{"formula": "Sc6MgIn5", "sg": "Immm", "xc": "DFT-r2SCAN", "resistivity times mean free path along worst axis [×10⁻¹⁶ Ω m²]": 25.3}
{"formula": "Sc6Ni2As", "sg": "Immm", "xc": "DFT-r2SCAN", "resistivity times mean free path along worst axis [×10⁻¹⁶ Ω m²]": 42.9, "spin polarisation of current [%]": 14}
{"formula": "Ag2Au3In2", "sg": "C2/m", "xc": "DFT-r2SCAN", "resistivity times mean free path along worst axis [×10⁻¹⁶ Ω m²]": 14.3}
{"formula": "YAu2GaAl", "sg": "P4/nmm", "xc": "DFT-r2SCAN", "resistivity times mean free path along worst axis [×10⁻¹⁶ Ω m²]": 21.0}